First-principles data

compound & space group & system & theory & remark & result & experimental value \\
\hline
hexagonal SrRh6Sn3Si & P-6m2, hexagonal & - & r2SCAN meta-GGA & - & absorptive part of the interband relative permittivity at 3 eV 13; absorptive part of the interband relative permittivity at 5 eV 6.7 & - \\
GdV2O4 & I41/amd & - & HSE06 hybrid DFT & - & formation energy -2.95 eV per atom & - \\
RuCo2Al3 & P4/mmm & - & AM05 & - & formation energy -0.62 eV per atom & - \\
C16 Zr2Fe & - & - & r2SCAN meta-GGA & - & absorptive part of the interband relative permittivity at 3 eV 15; absorptive part of the interband relative permittivity at 5 eV 9.2 & - \\
monoclinic FeCoPd2 & Cm, monoclinic & - & r2SCAN meta-GGA & - & local magnetic moment on Fe 3.24 μ_B; local magnetic moment on Co 2.14 μ_B & - \\
BaCa2MoN4 & Pbca & - & HSE06 hybrid DFT & - & theoretical minimum direct energy gap 3.41 eV; theoretical SOC-corrected band gap 3.41 eV & - \\
CuPt-ordered In2AsP & R3m & Mg on In's site, site 3a at 0 0 0.5, in the growth that favours it most & r²SCAN+rVV10 with HSE06 band edges & - & formation energy (charge 0, Fermi level at VBM) 0.92 eV; formation energy (charge -1, Fermi level at VBM) 0.94 eV & - \\
cubic YCu4In & F-43m, cubic & hole-type charge carriers & r²SCAN + spin-orbit coupling & The undoped crystal's own electrons and holes change the coefficient by 10 μV/K or more up to 10²⁰ per cm³ at 300 K, up to 10²¹ at 600 K and up to 10²¹ at 900 K, and the second set's often at heavier doping and lower temperature too. Those values hang on the overlap, and on giving electrons and holes the same relaxation time. r2SCAN can close a real gap. HSE06 gives these bands no gap & (PF/τ)_max (300 K) 20 ×10¹⁰ W/(m K² s); (PF/τ)_max (600 K) 75 ×10¹⁰ W/(m K² s); (PF/τ)_max (900 K) 110 ×10¹⁰ W/(m K² s) & - \\
t-ZrO2 & - & Ar_i & r²SCAN with HSE06 band edges & further charges may be stable & (4+/2+) charge transition level above the VBM 1.59 eV; (4+/2+) charge transition level below the CBM 4.12 eV; (2+/0) charge transition level above the VBM 2.11 eV; (2+/0) charge transition level below the CBM 3.60 eV; acceptor ionization energy (0/−) 5.16 eV; (0/−) charge transition level below the CBM 0.55 eV & - \\
Ge2Sb2Se5 & P-3m1 & sheet, 1 layer & rev-vdW-DF2 & - & cleavage energy E_cl 0.32 J/m² & - \\
LiEuAs & Pnma & - & HSE06 hybrid DFT & - & theoretical bandgap 0.51 eV & - \\
tetragonal Ca(AsF6)2 & I-42d, tetragonal & - & r2SCAN meta-GGA & - & stiffness coefficient c11 24.0 GPa; stiffness coefficient c12 4.9 GPa; stiffness coefficient c13 4.1 GPa; stiffness coefficient c33 28.3 GPa; stiffness coefficient c44 4.9 GPa; stiffness coefficient c66 0.1 GPa & - \\
orthorhombic TaNiIr & Pnma, orthorhombic & (2 0 1) surface plane, non-spin-polarized & r2SCAN meta-GGA & - & γ_surf 2.64 J/m² & - \\
TlSe-type In0.5Ga0.5Te & - & - & r²SCAN + spin-orbit coupling & The undoped crystal's own electrons and holes change the coefficient by 10 μV/K or more up to 10²⁰ per cm³ at 300 K, up to 10²⁰ at 600 K and up to 10²⁰ at 900 K, and the second set's often at heavier doping and lower temperature too. Those values, of which some even have their sign reversed, hang on the overlap, and on giving electrons and holes the same relaxation time. r2SCAN can close a real gap. HSE06 gives these bands a gap of 0.05 eV & thermopower S (undoped, T = 300 K) -14 uV/K; thermopower S (undoped, T = 600 K) -25 uV/K; thermopower S (undoped, T = 900 K) -37 uV/K & - \\
tetragonal ordered GaSb0.5P0.5 & P-4m2, tetragonal & hole-type charge carriers & HSE06 + spin-orbit coupling & - & (PF/τ)_max (300 K) 5.2 ×10¹⁰ W/(m K² s); (PF/τ)_max (600 K) 21 ×10¹⁰ W/(m K² s); (PF/τ)_max (900 K) 48 ×10¹⁰ W/(m K² s) & - \\
orthorhombic CsGeB3O7 & Pna21, orthorhombic & - & vdW-DF2 & - & theoretical bandgap 4.09 eV & band gap 5.76 eV \\
a-Hf0.64Al0.29Zr0.07O1.855 & - & - & r²SCAN+rVV10 & a learned potential made the glass & Cahill-Pohl minimum thermal conductivity at 300 K 1.0 W/(m·K); Cahill–Pohl κ_min in the high-temperature limit 1.2 W/(m·K); longitudinal sound velocity 5.18 km s⁻¹; transverse speed of sound 2.79 km s⁻¹ & - \\
Ag2ZnSiS4(010) covered by Sn(110) & - & - & r²SCAN+rVV10 & this method failed a lab check: work of separation & interface separation energy 0.54 J/m² & - \\
tetragonal Fe4CoNi15 & P4/mmm, tetragonal & - & SevenNet-0 (machine-learned potential) & - & formation energy -0.02 eV per atom & - \\
B19 TiPd & Pmma & - & PET-MAD-S 1.6 (machine-learned potential) & without LO-TO splitting & highest-frequency Γ mode without LO–TO splitting 245 1/cm & - \\
CrNi2B4 & Immm & - & r2SCAN meta-GGA & - & principal EFG component V_zz at the Cr site 0.62 ×10²¹ V/m²; chromium electric field gradient (EFG) asymmetry parameter 0.27; Cr NQCC (absolute value) 2.26 MHz; Cr NQR frequency ν_NQR (highest line) 1.15 MHz; principal EFG component V_zz at the Ni site 4.16 ×10²¹ V/m²; nickel electric field gradient (EFG) asymmetry parameter 0.45 & - \\
cryolite-type Na3NiF6 & - & - & r²SCAN+U & - & volume dependence of the magnetic moment, ∂ln m/∂ln V 0.01; B 54.2 GPa & - \\
NaAg2NiCl6 & P1 & - & r²SCAN+U & - & net magnetic moment μ 0.00 Bohr magnetons per atom & - \\
triclinic ZnCr2VO6 & P1, triclinic & - & r²SCAN+U and HSE06 & - & ν of the strongest IR band 488 1/cm; absolute infrared intensity of the most intense band 1267 km/mol; total integrated IR intensity 9295 km/mol; wavenumber of the highest-lying longitudinal polar phonon 777 1/cm & - \\